bismuth tungstate (Aea2, #41), vacant oxygen site (VO), site 8b at 0.23 0.25 0.71; r2SCAN with HSE06 band edges (remark: further charges may be stable; By its imaginary polar vibration the perfect crystal would distort at 0 K, and these numbers are for the undistorted form); zero-phonon line energy E_ZPL for capture of a hole by the defect with charge 0: 2.53 eV; Franck–Condon relaxation energy on hole trapping by the 0 charge state: 0.96 eV; ⟨ħω⟩ (h⁺ capture, initial q = 0): 33 meV; lower-bound Huang-Rhys factor for capture of a hole by the defect with charge 0: 29.2; ΔE_b (classical, nonradiative hole capture, q = 0): 0.64 eV; luminescence band maximum for radiative capture of a hole by the defect with charge 0: 1.57 eV
Bi3In5S12 (C2/m), interstitial S; r2SCAN with HSE06 band edges (remark: further charges may be stable); no-phonon line energy for electron trapping by the defect in charge state +1: 1.16 eV; reorganization energy for electron capture by the q = +1 defect: 0.25 eV; average phonon energy ⟨ħω⟩ for electron trapping at a defect of charge +1: 23 meV; lower limit of the Huang-Rhys parameter for electron capture at q = +1: 10.8; classical nonradiative multiphonon (NMP) barrier for electron capture in charge state +1: 0.81 eV; PL band maximum ħω_max for radiative capture of a CBM electron in charge state +1: 0.90 eV
Ba4Zr3O10 (I4/mmm), N on O's site, site 4c at 0 0.5 0; r2SCAN with HSE06 band edges (remark: further charges may be stable); no-phonon line energy for electron trapping by the defect in charge state 0: 2.71 eV
SnTi₃O₇ (P2₁/m, #11), vacant oxygen site (VO), site 2e at 0.34 0.25 0.45; r2SCAN with HSE06 band edges (remark: further charges may be stable; By its imaginary polar vibration the perfect crystal would distort at 0 K, and these numbers are for the undistorted form); zero-phonon line energy E_ZPL for capture of a hole by the defect with charge 0: 1.84 eV; Franck–Condon relaxation energy on hole trapping by the 0 charge state: 0.82 eV; ⟨ħω⟩ (h⁺ capture, initial q = 0): 36 meV; ΔE_b (classical, nonradiative hole capture, q = 0): 0.32 eV; luminescence band maximum for radiative capture of a hole by the defect with charge 0: 1.02 eV; emission linewidth at 300 K for hole capture by the 0 charge state: 0.52 eV
disilicon dinitride oxide (Cmc2₁, #36), magnesium substituting for silicon (MgSi); DFT-HSE06; no-phonon line energy for electron trapping by the defect in charge state -1: 4.73 eV; reorganization energy for electron capture by the q = -1 defect: 1.13 eV; average phonon energy ⟨ħω⟩ for electron trapping at a defect of charge -1: 96 meV; lower limit of the Huang-Rhys parameter for electron capture at q = -1: 11.8; classical nonradiative multiphonon (NMP) barrier for electron capture in charge state -1: 2.86 eV; PL band maximum ħω_max for radiative capture of a CBM electron in charge state -1: 3.60 eV
Ga₃ZnON₃ (P1, #1), vacant nitrogen site (VN), site 1a at 0.15 0.33 0.44; r2SCAN with HSE06 band edges (remark: further charges may be stable); no-phonon line energy for electron trapping by the defect in charge state +3: 2.19 eV; reorganization energy for electron capture by the q = +3 defect: 0.96 eV; average phonon energy ⟨ħω⟩ for electron trapping at a defect of charge +3: 36 meV; lower limit of the Huang-Rhys parameter for electron capture at q = +3: 27.0; classical nonradiative multiphonon (NMP) barrier for electron capture in charge state +3: 0.39 eV; PL band maximum ħω_max for radiative capture of a CBM electron in charge state +3: 1.23 eV
K2Mg2AsP (P4mm), Pr on K's site, site 1b at 0.5 0.5 0.28; r2SCAN+rVV10 with HSE06 band edges; zero-phonon line energy E_ZPL for capture of a hole by the defect with charge +1: 1.44 eV; Franck–Condon relaxation energy on hole trapping by the +1 charge state: 0.31 eV; ⟨ħω⟩ (h⁺ capture, initial q = +1): 24 meV; lower-bound Huang-Rhys factor for capture of a hole by the defect with charge +1: 12.6; ΔE_b (classical, nonradiative hole capture, q = +1): 1.05 eV; luminescence band maximum for radiative capture of a hole by the defect with charge +1: 1.14 eV
TiMg₃SrN₄ (I4₁/a, #88), carbon substituting for nitrogen (CN), site 16f at 0.08 0.08 0.69; r2SCAN with HSE06 band edges; no-phonon line energy for electron trapping by the defect in charge state 0: 2.14 eV; reorganization energy for electron capture by the q = 0 defect: 0.59 eV; average phonon energy ⟨ħω⟩ for electron trapping at a defect of charge 0: 64 meV; lower limit of the Huang-Rhys parameter for electron capture at q = 0: 9.1; classical nonradiative multiphonon (NMP) barrier for electron capture in charge state 0: 1.03 eV; PL band maximum ħω_max for radiative capture of a CBM electron in charge state 0: 1.55 eV
BeCd₄Se₅ (I4̄, #82), selenium self-interstitial (Seᵢ); r2SCAN+rVV10 with HSE06 band edges; no-phonon line energy for electron trapping by the defect in charge state +1: 1.50 eV; reorganization energy for electron capture by the q = +1 defect: 0.36 eV; PL band maximum ħω_max for radiative capture of a CBM electron in charge state +1: 1.14 eV; PL FWHM (300 K, electron capture, initial charge +1): 0.33 eV
OI-hafnium oxide, tantalum substituting for hafnium (TaHf); r2SCAN with HSE06 band edges; zero-phonon line energy E_ZPL for capture of a hole by the defect with charge 0: 4.66 eV; Franck–Condon relaxation energy on hole trapping by the 0 charge state: 0.83 eV; ⟨ħω⟩ (h⁺ capture, initial q = 0): 77 meV; lower-bound Huang-Rhys factor for capture of a hole by the defect with charge 0: 10.7; ΔE_b (classical, nonradiative hole capture, q = 0): 4.44 eV; luminescence band maximum for radiative capture of a hole by the defect with charge 0: 3.83 eV
B1 strontium sulfide, chromium substituting for strontium (CrSr); r2SCAN+rVV10 with HSE06 band edges; no-phonon line energy for electron trapping by the defect in charge state +1: 1.78 eV; average phonon energy ⟨ħω⟩ for electron trapping at a defect of charge +1: 25 meV
GaMg₂AgS₄ (I4̄2m, #121), lithium substituting for magnesium (LiMg); r2SCAN with HSE06 band edges (remark: further charges may be stable); no-phonon line energy for electron trapping by the defect in charge state 0: 2.42 eV; reorganization energy for electron capture by the q = 0 defect: 0.31 eV; average phonon energy ⟨ħω⟩ for electron trapping at a defect of charge 0: 34 meV; lower limit of the Huang-Rhys parameter for electron capture at q = 0: 9.0; classical nonradiative multiphonon (NMP) barrier for electron capture in charge state 0: 3.61 eV; PL band maximum ħω_max for radiative capture of a CBM electron in charge state 0: 2.11 eV